Within r²SCAN, Au$_5$Li in Cmmm is found to have a color coordinate L* of 86, an a* of 4, a CIELAB b* of 20 and a chroma C* of 20.
Zr2CuAs4 in P-4m2 (+1.5% biaxial strain in the (001) plane) was studied in r²SCAN, where its density of states N(E) averaged over approximately E$_F$ ± 0.2 eV equals 0.217 states/eV per atom, its energy relative to the unstrained structure equals 3.962 meV/atom and its average of the two in-plane principal stresses (tension taken as positive) equals 2.315 GPa.
Within r²SCAN, AgCuY$_3$ in Cmcm is found to have an elastic constant C$_{11}$ of 105 GPa, an elastic constant C$_{12}$ of 41.1 GPa, an elastic constant C$_{13}$ of 41.2 GPa, an elastic constant C$_{22}$ of 102 GPa, an elastic constant C$_{23}$ of 41.4 GPa and an elastic constant C$_{33}$ of 105 GPa.
Within BLYP, Sc$_3$LuN$_4$ in P4/mmm (remark: doubtful: it includes the strain energy of another functional's geometry) is found to have a formation energy per atom of -2.1 eV atom⁻¹.
Within r²SCAN, VTi$_5$C$_3$ in C2/m is found to have a surface energy γ of the lowest-energy face in its most stable termination at the carbon-rich limit of 2.41 J/m² and a Φ (lowest-energy face, lowest-energy termination, C-rich limit) of 3.68 eV.
Within r²SCAN, hafnium titanate (HfTiO$_4$) in I-4m2 is found to have a density of 6.33 g/cc and a cohesion energy of 7.25 eV atom⁻¹. As measured, HfTiO4 (Pbcn) has a density of 7.21 g/cm³.
Within r2SCAN with HSE06 band edges, C on Al's site in Al2CS in P-4m2 (in the growth that favours it most) is found to have a defect formation energy at the valence band maximum (q = +1) of 2.13 eV and a defect formation energy at the valence band maximum (q = 0) of 3.27 eV.
Within r2SCAN+U, LiMn2O4 in C2/m is found to have a saturation magnetisation μ_0M_s of 0.50 T.
Ba$_6$Te$_5$Se in C2/m was studied in r2SCAN+rVV10, where its energy above the ground-state hull equals 9 meV/atom, its cohesion energy equals 4.53 eV atom⁻¹, its density equals 5.08 g/cc and its energy of formation including the spin-orbit interaction equals -2.146 eV atom⁻¹.
Ga$_2$Tl$_2$S$_3$Te in P3m1 was studied in MACE-MPA-0+D3(BJ) (machine-learned potential), where its mean atomic volume equals 27 Å3/atom.
YbGe$_2$VO$_7$ in P1 was studied in r2SCAN+U, where its total magnetic moment per atom equals 0.0 μB per atom.
Within r²SCAN, RuCu$_2$YCeSr$_2$O$_{10}$ in I4mm is found to have a total magnetic moment per atom of 0.0 μB per atom.
OsCaO$_3$ in Pnma was studied in r²SCAN, where its mean atomic volume equals 11 Å3/atom.
Within HSE06 with spin–orbit coupling, p-type carriers in BeMgSi$_2$As$_4$ in I-4 is found to have a Seebeck coefficient α for a doping density of 1e+18/cm³ at room temperature of 487 uV/K, a Seebeck coefficient α for a doping density of 1e+19/cm³ at room temperature of 293 uV/K, a Seebeck coefficient α for a doping density of 1e+20/cm³ at room temperature of 131 uV/K and a Seebeck coefficient α for a doping density of 1e+21/cm³ at room temperature of 50 uV/K.
Within r²SCAN, B2 PdAl in Pm-3m is found to have a cell parameter a of 3.051 Å. Measurements on it find a = 3.036 Å (CsCl type, high-temperature form).
Within r²SCAN, IrMgBiO$_6$ in P-31c is found to have an energy above the ground-state hull of 67 meV/atom, a cohesion energy of 4.44 eV atom⁻¹, a density of 8.03 g/cc and an energy of formation including the spin-orbit interaction of -1.264 eV atom⁻¹.